- Cu3Sn in Cmcm: DFT-r2SCAN one-dimensional rms displacement of Cu atoms at 0 K 0.048 angstrom, one-dimensional rms displacement of Sn atoms at 0 K 0.037 angstrom
- SrIrO4 in Pbcm: DFT-r2SCAN one-dimensional rms displacement of Sr atoms at 0 K 0.040 angstrom, one-dimensional rms displacement of Ir atoms at 0 K 0.026 angstrom, one-dimensional rms displacement of O atoms at 0 K 0.056 angstrom
- K2ZrF6 in C2/c: DFT-r2SCAN one-dimensional rms displacement of K atoms at 0 K 0.061 angstrom, one-dimensional rms displacement of Zr atoms at 0 K 0.036 angstrom, one-dimensional rms displacement of F atoms at 0 K 0.066 angstrom
- CuMg2(AsO4)2 in P-1: DFT-r2SCAN one-dimensional rms displacement of Cu atoms at 0 K 0.042 angstrom, one-dimensional rms displacement of Mg atoms at 0 K 0.052 angstrom, one-dimensional rms displacement of As atoms at 0 K 0.035 angstrom, one-dimensional rms displacement of O atoms at 0 K 0.058 angstrom
- scheelite-type yttrium chromate(V): r2SCAN+U one-dimensional rms displacement of Y atoms at 0 K 0.036 angstrom, one-dimensional rms displacement of Cr atoms at 0 K 0.037 angstrom, one-dimensional rms displacement of O atoms at 0 K 0.057 angstrom
- double perovskite strontium aluminum tantalate in Fm-3m: DFT-r2SCAN one-dimensional rms displacement of Sr atoms at 0 K 0.039 angstrom, one-dimensional rms displacement of Al atoms at 0 K 0.042 angstrom, one-dimensional rms displacement of Ta atoms at 0 K 0.025 angstrom, one-dimensional rms displacement of O atoms at 0 K 0.056 angstrom
- MgIn2TiO6 in R3: DFT-r2SCAN one-dimensional rms displacement of Mg atoms at 0 K 0.050 angstrom, one-dimensional rms displacement of In atoms at 0 K 0.033 angstrom, one-dimensional rms displacement of Ti atoms at 0 K 0.039 angstrom, one-dimensional rms displacement of O atoms at 0 K 0.054 angstrom
- Ba2CaC6O6N6 in R-3: DFT-r2SCAN one-dimensional rms displacement of Ba atoms at 0 K 0.039 angstrom, one-dimensional rms displacement of Ca atoms at 0 K 0.050 angstrom, one-dimensional rms displacement of C atoms at 0 K 0.053 angstrom, one-dimensional rms displacement of O atoms at 0 K 0.061 angstrom, one-dimensional rms displacement of N atoms at 0 K 0.060 angstrom
- Sr2CuFeO3S in P4/nmm: DFT-r2SCAN one-dimensional rms displacement of Sr atoms at 0 K 0.039 angstrom, one-dimensional rms displacement of Cu atoms at 0 K 0.056 angstrom, one-dimensional rms displacement of Fe atoms at 0 K 0.038 angstrom, one-dimensional rms displacement of O atoms at 0 K 0.060 angstrom, one-dimensional rms displacement of S atoms at 0 K 0.051 angstrom
- Sc2Fe3Si in P6_3/mmc: DFT-r2SCAN one-dimensional rms displacement of Sc atoms at 0 K 0.044 angstrom, one-dimensional rms displacement of Fe atoms at 0 K 0.039 angstrom, one-dimensional rms displacement of Si atoms at 0 K 0.048 angstrom
- Ba6Sc2Al4O15 in P2/c: DFT-r2SCAN one-dimensional rms displacement of Ba atoms at 0 K 0.036 angstrom, one-dimensional rms displacement of Sc atoms at 0 K 0.043 angstrom, one-dimensional rms displacement of Al atoms at 0 K 0.042 angstrom, one-dimensional rms displacement of O atoms at 0 K 0.061 angstrom
- FeNi8 in I4/mmm: DFT-r2SCAN one-dimensional rms displacement of Fe atoms at 0 K 0.039 angstrom, one-dimensional rms displacement of Ni atoms at 0 K 0.038 angstrom
- iridium disulfide (IrS2) in Pnma: DFT-r2SCAN one-dimensional rms displacement of Ir atoms at 0 K 0.026 angstrom, one-dimensional rms displacement of S atoms at 0 K 0.042 angstrom
- NaCaLaH6 in P3: DFT-r2SCAN one-dimensional rms displacement of Na atoms at 0 K 0.087 angstrom, one-dimensional rms displacement of Ca atoms at 0 K 0.051 angstrom, one-dimensional rms displacement of La atoms at 0 K 0.036 angstrom, one-dimensional rms displacement of H atoms at 0 K 0.147 angstrom
- SnVO4 in Cmmm: r2SCAN+U one-dimensional rms displacement of Sn atoms at 0 K 0.030 angstrom, one-dimensional rms displacement of V atoms at 0 K 0.038 angstrom, one-dimensional rms displacement of O atoms at 0 K 0.053 angstrom
- GaAl3P4 in P-43m: DFT-r2SCAN one-dimensional rms displacement of Ga atoms at 0 K 0.042 angstrom, one-dimensional rms displacement of Al atoms at 0 K 0.051 angstrom, one-dimensional rms displacement of P atoms at 0 K 0.047 angstrom
- BaCr4S7 in P2_1/c: DFT-r2SCAN one-dimensional rms displacement of Ba atoms at 0 K 0.046 angstrom, one-dimensional rms displacement of Cr atoms at 0 K 0.042 angstrom, one-dimensional rms displacement of S atoms at 0 K 0.050 angstrom
- BaCa3Se4 in P4/mmm: r2SCAN+rVV10 one-dimensional rms displacement of Ba atoms at 0 K 0.037 angstrom, one-dimensional rms displacement of Ca atoms at 0 K 0.055 angstrom, one-dimensional rms displacement of Se atoms at 0 K 0.046 angstrom
- Li2Ca2Si2O7 in P6_122: DFT-r2SCAN one-dimensional rms displacement of Li atoms at 0 K 0.081 angstrom, one-dimensional rms displacement of Ca atoms at 0 K 0.051 angstrom, one-dimensional rms displacement of Si atoms at 0 K 0.041 angstrom, one-dimensional rms displacement of O atoms at 0 K 0.058 angstrom
- CaGe2O5 in Pbam: DFT-r2SCAN one-dimensional rms displacement of Ca atoms at 0 K 0.044 angstrom, one-dimensional rms displacement of Ge atoms at 0 K 0.033 angstrom, one-dimensional rms displacement of O atoms at 0 K 0.052 angstrom